| Formula | Symmetry | Method | Remark | Result |
|---|---|---|---|---|
| tetragonal CdSbTl | P4/nmm, No. 129 | r2SCAN | - | cell volume V (Z = 2) 182.6 Å³; volume per atom 30.44 Å³ |
| ZrAlInC | P-6m2 | r2SCAN | - | unit cell volume (Z = 2) 134.4 Å³ |
| orthorhombic Cs$_2$Te$_2$Zn | Ibam, No. 72 | r2SCAN | - | cell volume (Z = 4) 867.8 Å³; volume per atom 43.39 Å³ |
| tetragonal AgAlTe$_4$Zn$_2$ | I$\bar{4}$2m, No. 121 | r2SCAN | - | cell volume V (16 atoms) 474.2 Å³ |
| Ag2Cu2NpS4 | C2/m | r2SCAN | - | volume of the unit cell 345.2 Å³; number of atoms in the cell 18; volume per atom 19.18 Å³ |
| monoclinic Ba$_2$S$_6$SiSn | C2, No. 5 | PBEsol | - | cell volume V 523.0 Å³; number of formula units Z 2 |
| tetragonal B$_2$BaS | P4/nmm, No. 129 | r2SCAN+rVV10 | - | unit cell volume 448.1 Å³; number of atoms in the cell 24 |
| tetragonal Co$_3$Mn | P4/mmm, No. 123 | MACE-MPA-0 (machine-learned potential) | - | volume of the unit cell (Z = 2) 92.41 Å³ |
| cubic CaGa$_5$ | F$\bar{4}$3m, No. 216 | WC | - | conventional cell volume (Z = 4) 474.4 Å³ |
| rhombohedral BrH$_6$IS$_2$ | R3m, No. 160 | PET-OMAD-S+D3(BJ) (machine-learned potential) | - | cell volume V (hexagonal axes) 466.3 Å³; number of formula units Z 3; volume per atom 15.54 Å³ |
| tetragonal CoCu$_2$O$_2$S$_2$Sr$_2$ | I4/mmm, No. 139 | MACE-MPA-0 (machine-learned potential) | doubtful: it relaxed to a cell whose proportions differ from the given one's by over 8% | unit cell volume 288.5 Å³; number of atoms in the cell 18 |
| Ir3Rh | Pm-3m | PBEsol | - | cell volume 55.60 Å³; number of atoms in the cell 4; volume per atom 13.90 Å³ |
| orthorhombic SSeZr$_2$ | Imma, No. 74 | rVV10 | - | cell volume 319.4 Å³; number of atoms in the cell 16; volume per atom 19.96 Å³ |
| monoclinic Bi$_3$HfHgLa | P2$_1$/m, No. 11 | optB88-vdW | - | conventional cell volume 364.4 Å³; number of formula units Z 2 |
| monoclinic AlCu$_2$GaSe$_2$Te$_2$ | C2, No. 5 | SCAN+rVV10 | - | unit cell volume 384.8 Å³; number of formula units Z 2; volume per atom 24.05 Å³ |
| FeCo3Ni3 | R3m | r2SCAN | - | unit cell volume (hexagonal axes, 21 atoms) 227.4 Å³ |
| trigonal Cl$_2$SeSr$_2$ | P$\bar{3}$m1, No. 164 | r2SCAN | - | unit cell volume 148.1 Å³; number of atoms in the cell 5; volume per atom 29.62 Å³ |
| monoclinic magnesium dicarbide | C2/m, No. 12 | PBEsol | - | unit cell volume (12 atoms) 142.6 Å³ |
| beta-silver monoiodide | P6$_3$mc, No. 186 | MACE-MPA-0+D3(BJ) (machine-learned potential) | - | unit cell volume (Z = 2) 137.8 Å³ |
| 3R-niobium(IV) selenide | - | BEEF-vdW | - | volume of the unit cell (hexagonal axes, 9 atoms) 212.2 Å³ |
| tetragonal Ag$_2$Br$_4$Co | I$\bar{4}$2m, No. 121 | r2SCAN+U+rVV10 | - | volume of the unit cell 376.5 Å³; number of atoms in the cell 14; volume per atom 26.89 Å³ |
| tetragonal CdCuPd$_2$ | P4/mmm, No. 123 | PBEsol | - | conventional cell volume 58.76 Å³; number of atoms in the cell 4 |
| orthorhombic bismuth orthophosphate | Cmcm, No. 63 | PBEsol | - | volume of the unit cell (24 atoms) 318.7 Å³; volume per atom 13.28 Å³ |
| hexagonal dicobalt silicide | P$\bar{6}$2m, No. 189 | MACE-MPA-0 (machine-learned potential) | - | volume of the conventional unit cell 100.2 Å³; number of atoms in the cell 9 |